Calculated properties

crystal  space group  method  result
SrCu  P63/mmc  r2SCAN+rVV10  intraband plasma frequency maximised over crystal directions 4.11 eV; plasma frequency anisotropy (ωp,max − ωp,min) 0.28 eV
rhombohedral Zr2CTe2  #166  r2SCAN+rVV10  intraband plasma frequency maximised over crystal directions 4.32 eV; plasma frequency anisotropy (ωp,max − ωp,min) 3.05 eV
orthorhombic Ni2SrSi  #59  r2SCAN+rVV10  intraband plasma frequency maximised over crystal directions 4.90 eV; plasma frequency anisotropy (ωp,max − ωp,min) 3.80 eV
hexagonal CoSc6Te2  #189  r2SCAN+rVV10  intraband plasma frequency maximised over crystal directions 3.06 eV; plasma frequency anisotropy (ωp,max − ωp,min) 1.50 eV
ThZr3Se6  C2/m  r2SCAN+rVV10  intraband plasma frequency maximised over crystal directions 4.21 eV; middle plasma frequency divided by the lowest 2.3
hexagonal In5HgPt6  #187  r2SCAN+rVV10  intraband plasma frequency maximised over crystal directions 8.08 eV; plasma frequency anisotropy (ωp,max − ωp,min) 5.33 eV
rhombohedral Sn2Zr5C3  #166  r2SCAN+rVV10  intraband plasma frequency maximised over crystal directions 5.00 eV; plasma frequency anisotropy (ωp,max − ωp,min) 2.25 eV
Zr5P3Te4  P-3m1  r2SCAN+rVV10  intraband plasma frequency maximised over crystal directions 3.64 eV; plasma frequency anisotropy (ωp,max − ωp,min) 2.91 eV
tetragonal LaH4  #139  r2SCAN+rVV10  intraband plasma frequency maximised over crystal directions 6.68 eV; plasma frequency anisotropy (ωp,max − ωp,min) 2.95 eV
tetragonal Hg5TaHfTe  #129  r2SCAN+rVV10  intraband plasma frequency maximised over crystal directions 3.81 eV; plasma frequency anisotropy (ωp,max − ωp,min) 2.67 eV
rhombohedral La2H5  #166  r2SCAN+rVV10  intraband plasma frequency maximised over crystal directions 2.41 eV; plasma frequency anisotropy (ωp,max − ωp,min) 1.15 eV
tetragonal Be4PtRh2  #139  r2SCAN+rVV10  intraband plasma frequency maximised over crystal directions 6.99 eV; plasma frequency anisotropy (ωp,max − ωp,min) 2.88 eV